Computed values

r2SCAN predicts that a chemically disordered alloy of Nb0.25Sc0.75B2 in No. 191 has a mixing energy of -73.9 meV per atom, a regular-solution interaction parameter of -1.182 eV per shared site, a ρ_calc of 4.47 g/cm³ and a deviation from Vegard's law, (V − V_Vegard)/V_Vegard of -1.2 %.
r2SCAN+rVV10 gives a random alloy of In6.25Ga0.75Te10 in R32 a mixing energy of 1.6 meV per atom, a regular-solution interaction parameter of 0.041 eV per shared site, a ρ_calc of 5.58 g/cm³ and a deviation from Vegard's law, (V − V_Vegard)/V_Vegard of 0.1 %.
r2SCAN+rVV10 gives a chemically disordered alloy of LaTe0.233Bi0.767 in No. 225 a mixing energy of -21.5 meV per atom, a regular-solution interaction parameter of -0.240 eV per shared site, a ρ_calc of 7.64 g/cm³ and a deviation from Vegard's law, (V − V_Vegard)/V_Vegard of 0.0 %.
r2SCAN+U predicts that a random alloy of La2NiPt0.75Ti0.25O6 in P21/c has a mixing energy of -0.2 meV per atom, a regular-solution interaction parameter of -0.012 eV per shared site, a net spin magnetization of 0.00 Bohr magnetons per atom, a ρ_calc of 7.91 g/cm³ and a deviation from Vegard's law, (V − V_Vegard)/V_Vegard of 0.0 %.
r2SCAN gives a random alloy of Ni0.733Co0.267Al in Pm-3m a mixing energy of 10.8 meV per atom, a regular-solution interaction parameter of 0.111 eV per shared site, a net spin magnetization of 0.00 Bohr magnetons per atom, a ρ_calc of 6.08 g/cm³ and a deviation from Vegard's law, (V − V_Vegard)/V_Vegard of 0.7 %.